DFT results

Formula & Symmetry & Theory & Result \\
\hline
SrBi$_{2}$O$_{6}$ & P6$_{3}$/mcm & r²SCAN & rms displacement at 298 K (Sr, c) 0.085 Å; rms displacement at 298 K (Sr, perpendicular to c) 0.098 Å; rms displacement at 298 K (Bi, c) 0.092 Å; rms displacement at 298 K (Bi, perpendicular to c) 0.075 Å; rms displacement at 298 K (O, c) 0.107 Å; rms displacement at 298 K (O, perpendicular to c) 0.104 Å \\
Mg$_{6}$Se$_{5}$S & C2/m & r²SCAN & rms displacement at 298 K (Mg, a) 0.104 Å; rms displacement at 298 K (Mg, b) 0.104 Å; rms displacement at 298 K (Mg, c) 0.105 Å; rms displacement at 298 K (Se, a) 0.085 Å; rms displacement at 298 K (Se, b) 0.085 Å; rms displacement at 298 K (Se, c) 0.086 Å \\
ScVO3 & Pnma & r2SCAN+U & rms displacement at 298 K (Sc, a) 0.063 Å; rms displacement at 298 K (Sc, b) 0.080 Å; rms displacement at 298 K (Sc, c) 0.070 Å; rms displacement at 298 K (V, a) 0.056 Å; rms displacement at 298 K (V, b) 0.060 Å; rms displacement at 298 K (V, c) 0.058 Å \\
AlSiS3 & P-31m & r2SCAN+rVV10 & rms displacement at 298 K (Al, c) 0.123 Å; rms displacement at 298 K (Al, perpendicular to c) 0.084 Å; rms displacement at 298 K (Si, c) 0.107 Å; rms displacement at 298 K (Si, perpendicular to c) 0.077 Å; rms displacement at 298 K (S, c) 0.112 Å; rms displacement at 298 K (S, perpendicular to c) 0.082 Å \\
MoB3 & R-3m & r²SCAN & rms displacement at 298 K (Mo, c) 0.044 Å; rms displacement at 298 K (Mo, perpendicular to c) 0.042 Å; rms displacement at 298 K (B, c) 0.065 Å; rms displacement at 298 K (B, perpendicular to c) 0.055 Å \\
GeSi2Se6 & C2/c & r2SCAN+rVV10 & rms displacement at 298 K (Se, a) 0.121 Å; rms displacement at 298 K (Se, b) 0.124 Å; rms displacement at 298 K (Se, c) 0.120 Å \\
MgIr$_{2}$O$_{6}$ & P4$_{2}$/mnm & r²SCAN & rms displacement at 298 K (Mg, c) 0.060 Å; rms displacement at 298 K (Mg, perpendicular to c) 0.068 Å; rms displacement at 298 K (Ir, c) 0.044 Å; rms displacement at 298 K (Ir, perpendicular to c) 0.049 Å; rms displacement at 298 K (O, c) 0.060 Å; rms displacement at 298 K (O, perpendicular to c) 0.071 Å \\
Rb2PtS2 & Immm & r2SCAN+rVV10 & rms displacement at 298 K (Rb, a) 0.123 Å; rms displacement at 298 K (Rb, b) 0.140 Å; rms displacement at 298 K (Rb, c) 0.122 Å; rms displacement at 298 K (Pt, a) 0.072 Å; rms displacement at 298 K (Pt, b) 0.095 Å; rms displacement at 298 K (Pt, c) 0.099 Å \\
Ti3GaC2 & P63/mmc & r²SCAN & rms displacement at 298 K (Ti, c) 0.053 Å; rms displacement at 298 K (Ti, perpendicular to c) 0.053 Å; rms displacement at 298 K (Ga, c) 0.061 Å; rms displacement at 298 K (Ga, perpendicular to c) 0.108 Å; rms displacement at 298 K (C, c) 0.063 Å; rms displacement at 298 K (C, perpendicular to c) 0.058 Å \\
double perovskite Sr$_{2}$FeSbO$_{6}$ & P2$_{1}$/c & r2SCAN+U & rms displacement at 298 K (Sb, a) 0.051 Å; rms displacement at 298 K (Sb, b) 0.051 Å; rms displacement at 298 K (Sb, c) 0.051 Å; rms displacement at 298 K (O, a) 0.088 Å; rms displacement at 298 K (O, b) 0.094 Å; rms displacement at 298 K (O, c) 0.089 Å \\
Mg$_{2}$CoIr$_{5}$B$_{2}$ & P4/mbm & r²SCAN & rms displacement at 298 K (Mg, c) 0.072 Å; rms displacement at 298 K (Mg, perpendicular to c) 0.089 Å; rms displacement at 298 K (Co, c) 0.065 Å; rms displacement at 298 K (Co, perpendicular to c) 0.061 Å; rms displacement at 298 K (Ir, c) 0.059 Å; rms displacement at 298 K (Ir, perpendicular to c) 0.060 Å \\
Sr$_{2}$Cu(PO$_{4}$)$_{2}$ & C2/m & r²SCAN & rms displacement at 298 K (Sr, a) 0.083 Å; rms displacement at 298 K (Sr, b) 0.095 Å; rms displacement at 298 K (Sr, c) 0.090 Å; rms displacement at 298 K (Cu, a) 0.078 Å; rms displacement at 298 K (Cu, b) 0.069 Å; rms displacement at 298 K (Cu, c) 0.097 Å \\
Mg4AgZn & I422 & r²SCAN & rms displacement at 298 K (Mg, c) 0.116 Å; rms displacement at 298 K (Mg, perpendicular to c) 0.131 Å; rms displacement at 298 K (Ag, c) 0.093 Å; rms displacement at 298 K (Ag, perpendicular to c) 0.116 Å; rms displacement at 298 K (Zn, c) 0.093 Å; rms displacement at 298 K (Zn, perpendicular to c) 0.121 Å \\
ytterbium dichloride (YbCl$_{2}$) & Pbca & r²SCAN & rms displacement at 298 K (Yb, a) 0.115 Å; rms displacement at 298 K (Yb, b) 0.114 Å; rms displacement at 298 K (Yb, c) 0.107 Å; rms displacement at 298 K (Cl, a) 0.129 Å; rms displacement at 298 K (Cl, b) 0.126 Å; rms displacement at 298 K (Cl, c) 0.120 Å \\
CaMg$_{3}$O$_{4}$ & Pmmm & r²SCAN & rms displacement at 298 K (Ca, a) 0.061 Å; rms displacement at 298 K (Ca, b) 0.057 Å; rms displacement at 298 K (Ca, c) 0.061 Å; rms displacement at 298 K (Mg, a) 0.069 Å; rms displacement at 298 K (Mg, b) 0.076 Å; rms displacement at 298 K (Mg, c) 0.070 Å \\
Y$_{2}$CBr$_{2}$ & R$\bar{3}$m & r2SCAN+rVV10 & rms displacement at 298 K (Y, c) 0.090 Å; rms displacement at 298 K (Y, perpendicular to c) 0.077 Å; rms displacement at 298 K (C, c) 0.098 Å; rms displacement at 298 K (C, perpendicular to c) 0.084 Å; rms displacement at 298 K (Br, c) 0.096 Å; rms displacement at 298 K (Br, perpendicular to c) 0.099 Å \\